First-principles data

## MgZn₄S₅ [No. 31]
r2SCAN meta-GGA results
unit cell volume (20 atoms): 390.0 Å³
volume per atom: 19.50 Å³

## Cs₃RbCl₄ [No. 65]
MS1 results
unit cell volume: 682.0 Å³
number of formula units Z: 2
volume per atom: 42.63 Å³

## CoPd2 [Immm]
r2SCAN meta-GGA results
unit cell volume: 83.51 Å³
number of formula units Z: 2
volume per atom: 13.92 Å³

## W₂N [No. 194]
revTPSS results
conventional cell volume: 71.70 Å³
number of atoms in the cell: 6

## TaSn3S6Se2 [Pm]
r2SCAN+rVV10 results
cell volume: 282.6 Å³
number of atoms in the cell: 12
volume per atom: 23.55 Å³

## Sc₂BiSbO₆ [No. 146]
DFT (PBEsol) results
unit cell volume (hexagonal axes, 30 atoms): 410.9 Å³
volume per atom: 13.70 Å³

## ScMgZrAg [No. 99]
r2SCAN meta-GGA results
unit-cell volume: 84.76 Å³
number of atoms in the cell: 4

## Rb₂CdPb [No. 63]
r2SCAN meta-GGA results
volume of the unit cell (Z = 4): 689.2 Å³
volume per atom: 43.08 Å³

## Co₃Pt₂Ni₃ [No. 6]
DFT (PBEsol) results
unit cell volume (Z = 1): 95.03 Å³

## Fr₃PdF₇ [No. 127]
r2SCAN meta-GGA results
cell volume V (22 atoms): 473.2 Å³

## Ti₃Cu₄Ge₂ [No. 189]
vdW-DF3-opt1 results
cell volume V (9 atoms): 124.3 Å³
volume per atom: 13.81 Å³

## MgBe₂F₆ [No. 162]
r2SCAN meta-GGA results
volume of the unit cell (Z = 1): 76.14 Å³

## LiBi₃O₄Cl₂ [No. 38]
r2SCAN meta-GGA results
volume of the conventional unit cell: 362.2 Å³
number of formula units Z: 2

## ZrS2 [R-3m]
vdW-DF-C09 results
cell volume (hexagonal axes, Z = 3): 201.2 Å³

## WSe₃ [No. 130]
PBE+D3(BJ) results
volume of the conventional unit cell: 446.6 Å³
number of formula units Z: 4

## GaIn2AlO6 [R3]
DFT (PBEsol) results
cell volume (hexagonal axes, 30 atoms): 325.4 Å³

## PbVO₃Cl [No. 62]
BLYP results
remark: it relaxed far from the starting structure
conventional cell volume: 495.4 Å³
number of atoms in the cell: 24

## RhNiCu [No. 99]
SevenNet-0 (machine-learned potential) results
unit cell volume: 75.45 Å³
number of formula units Z: 2

## CuAlSi₂TeSe₅ [No. 3]
r2SCAN+rVV10 results
unit cell volume: 240.4 Å³
number of formula units Z: 1
volume per atom: 24.04 Å³

## ScZrSnN [No. 187]
DFT (PBEsol) results
unit cell volume: 133.2 Å³
number of formula units Z: 2

## eta-TiNi₃ [No. 194]
MACE-MPA-0 (machine-learned potential) results
unit cell volume (Z = 4): 188.7 Å³

## Ge₅Te₄Se [No. 139]
HSE06+D3 results
volume of the conventional unit cell: 484.8 Å³
number of formula units Z: 2
volume per atom: 24.24 Å³

## Nd9Th [R-3m]
r2SCAN+rVV10 results
cell volume (hexagonal axes): 1045 Å³
number of atoms in the cell: 30

## graphite (C) [No. 194]
rev-vdW-DF2 results
cell volume: 34.62 Å³
number of atoms in the cell: 4
volume per atom: 8.655 Å³

## MgMn2HfO6 [R3]
DFT (PBEsol) results
cell volume (hexagonal axes, 30 atoms): 317.1 Å³
volume per atom: 10.57 Å³

## Ti3GeO8 [Pmmm]
HSE06 hybrid DFT results
volume of the conventional unit cell: 120.8 Å³
number of formula units Z: 1

## Zr₄GaCo [No. 97]
r2SCAN meta-GGA results
unit cell volume: 230.2 Å³
number of formula units Z: 2
volume per atom: 19.18 Å³

## BaCrS2O8 [R-3]
r2SCAN meta-GGA results
unit cell volume (hexagonal axes, Z = 3): 465.0 Å³
volume per atom: 12.92 Å³

## Co₂IrPd₂Si₅ [No. 99]
PET-OMat-S (machine-learned potential) results
unit-cell volume (10 atoms): 126.8 Å³
volume per atom: 12.68 Å³

## Cs₂K₂CdP₂ [No. 166]
DFT (PBEsol) results
unit cell volume (hexagonal axes): 826.0 Å³
number of atoms in the cell: 21
volume per atom: 39.33 Å³

## rock-salt TiN [Fm-3m]
r2SCAN meta-GGA results
unit cell volume: 75.76 Å³
number of formula units Z: 4

## Y₂SnSbTe₃ [No. 160]
vdW-DF-cx results
unit cell volume (hexagonal axes): 673.7 Å³
number of atoms in the cell: 21
volume per atom: 32.08 Å³